Within r2SCAN+rVV10, the 121Sb Mössbauer spectrum of BaRhIrSb2 in I-4m2 is found to have a Sb isomer shift relative to InSb of 1.11 mm/s, a Sb Mössbauer quadrupole coupling constant e²qQ of 2.28 mm/s, a main component Vzz of the EFG tensor at Sb of -5.19 ×10²¹ V/m² and a quadrupole asymmetry parameter for antimony of 0.04. Within r2SCAN, Sb-121 Moessbauer spectrometry of Ni3Fe2Sb(PO4)6 in R3, rhombohedral is found to have a Sb isomer shift relative to InSb of 9.32 mm/s, a Sb Mössbauer quadrupole coupling constant e²qQ of -0.03 mm/s, a main component Vzz of the EFG tensor at Sb of 0.063 ×10²¹ V/m² and a quadrupole asymmetry parameter for antimony of 0.00. Within r2SCAN, the 121Sb Mössbauer spectrum of Ag2AuSb in P4/mmm is found to have a Sb isomer shift relative to InSb of -1.98 mm/s, a Sb Mössbauer quadrupole coupling constant e²qQ of 3.04 mm/s, a main component Vzz of the EFG tensor at Sb of -6.93 ×10²¹ V/m² and a quadrupole asymmetry parameter for antimony of 0.00. Within r2SCAN, the 121Sb Mössbauer spectrum of TiBiSb in Ima2 is found to have a Sb isomer shift relative to InSb of -0.51 mm/s, a Sb Mössbauer quadrupole coupling constant e²qQ of 7.50 mm/s, a main component Vzz of the EFG tensor at Sb of -17.1 ×10²¹ V/m² and a quadrupole asymmetry parameter for antimony of 0.54. Within r2SCAN, Sb-121 Moessbauer spectrometry of SrNi2BiSb in P21/m, monoclinic is found to have a Sb isomer shift relative to InSb of 1.84 mm/s, a Sb Mössbauer quadrupole coupling constant e²qQ of -1.09 mm/s, a main component Vzz of the EFG tensor at Sb of 2.49 ×10²¹ V/m² and a quadrupole asymmetry parameter for antimony of 0.90. Sb-121 Moessbauer spectrometry of Cs3LaSb2Te6 in C2/m, monoclinic was studied in r2SCAN+rVV10, where its Sb isomer shift relative to InSb equals -7.23 mm/s, its Sb Mössbauer quadrupole coupling constant e²qQ equals 0.82 mm/s, its main component Vzz of the EFG tensor at Sb equals -1.87 ×10²¹ V/m² and its quadrupole asymmetry parameter for antimony equals 0.01. Sb-121 Moessbauer spectrometry of PtSbP in P21/c, monoclinic was studied in r2SCAN, where its Sb isomer shift relative to InSb equals 0.01 mm/s, its Sb Mössbauer quadrupole coupling constant e²qQ equals -4.65 mm/s, its main component Vzz of the EFG tensor at Sb equals 10.6 ×10²¹ V/m² and its quadrupole asymmetry parameter for antimony equals 0.86. Within r2SCAN+rVV10, Sb-121 Moessbauer spectrometry of Y2GeSb in Cmcm, orthorhombic is found to have a Sb isomer shift relative to InSb of 1.37 mm/s, a Sb Mössbauer quadrupole coupling constant e²qQ of -0.51 mm/s, a main component Vzz of the EFG tensor at Sb of 1.16 ×10²¹ V/m² and a quadrupole asymmetry parameter for antimony of 0.27.